First-principles data

With PBEsol, we obtain for NiPt3 (P4/mmm, no. 123) a M_tot per f.u. of 0.00 μB. Calculations on La2ScGaO6 (P21/c, no. 14) with r²SCAN yield a M_tot per f.u. of 0.00 μB. With vdW-DF-cx, we obtain for MnFePd (I4mm, no. 107) a M_tot per f.u. of 0.00 μB. With r²SCAN, we obtain for Li6RhBr8 (I4/mmm, no. 139) (remark: the magnetic order is undecided) a M_tot per f.u. of 1.00 μB. Calculations on V2F9 (Cc, no. 9) with r2SCAN+U+rVV10 (remark: the magnetic order is undecided) yield a M_tot per f.u. of 1.00 μB. With r²SCAN, we obtain for LaNi2S4 (I41/a, no. 88) (remark: another spin order may be lower) a M_tot per f.u. of 1.00 μB. Calculations on iron(III) iodide (C2/m, no. 12) with r2SCAN+U+rVV10 yield a M_tot per f.u. of 0.00 μB. Calculations on KNa2GdI6 (R3, no. 146) with r2SCAN+rVV10 (remark: the magnetic order is undecided) yield a M_tot per f.u. of 7.0 μB. Calculations on CoPd5I2 (I4/mmm, no. 139) with LDA (remark: another spin order may be lower) yield a M_tot per f.u. of 3.85 μB. Calculations on NaMg2Si4As7 (P21, no. 4) with LDA yield a M_tot per f.u. of 0.00 μB. Calculations on Cu9Pb2Sn8 (P-3m1, no. 164) with r²SCAN yield a M_tot per f.u. of 0.00 μB. With PBE, we obtain for B20 chromium monosilicide a M_tot per f.u. of 0.42 μB. Calculations on ScRhV2O8 (C2/m, no. 12) with r²SCAN yield a M_tot per f.u. of 0.00 μB. Calculations on thallium hexafluorosilicate (F-43m, no. 216) with r²SCAN yield a M_tot per f.u. of 0.00 μB. With r2SCAN+rVV10, we obtain for Fe2AsP3 (Pm) a M_tot per f.u. of 0.00 μB. Calculations on Fe6O (P-31m) with SCAN (remark: another spin order may be lower) yield a M_tot per f.u. of 17.33 μB. Calculations on AuTiO3 (Cmmm) with HSE06 yield a M_tot per f.u. of 0.00 μB. With r2SCAN+D4, we obtain for Si(SO4)2 (R-3c, no. 167) a M_tot per f.u. of 0.00 μB. Calculations on ScZrCoCu (F-43m) with PBE yield a M_tot per f.u. of 0.00 μB. Calculations on Co2Pt5Ni3 (C2/m, no. 12) with PBEsol+SOC (remark: another spin order may be lower) yield a M_tot per f.u. of 7.42 μB. With r²SCAN, we obtain for Nb2FeC (R-3m, no. 166) a M_tot per f.u. of 2.25 μB. With r2SCAN+U, we obtain for LiCa3Co16O32 (P1) (remark: the magnetic order is undecided) a M_tot per f.u. of 1.00 μB. With r²SCAN, we obtain for Tl2AlGe4BO12 (I-4, no. 82) a M_tot per f.u. of 0.00 μB. Calculations on thorium pyrophosphate (R-3, no. 148) with r²SCAN yield a M_tot per f.u. of 0.00 μB. With HSE06+D3, we obtain for GeSb2Se5 (P21/c, no. 14) a M_tot per f.u. of 0.00 μB. Calculations on ZnAlAsSe (Pmm2) with r²SCAN yield a M_tot per f.u. of 0.00 μB. Calculations on (BrCl)(ICl) (Cm) with r2SCAN+D4 yield a M_tot per f.u. of 0.00 μB. With r²SCAN, we obtain for Hf3CBi (Cmcm) a M_tot per f.u. of 0.00 μB. With rev-vdW-DF2, we obtain for Lu2O2ICl (P4mm, no. 99) a M_tot per f.u. of 0.00 μB. Calculations on Ca4SiTe2 (Pnma, no. 62) with r²SCAN yield a M_tot per f.u. of 0.00 μB. With PBE, we obtain for Mo3NiC3 (Cmcm, no. 63) a M_tot per f.u. of 0.00 μB. With PBE, we obtain for tapiolite-(Mn) (manganese tantalate) a M_tot per f.u. of 0.00 μB.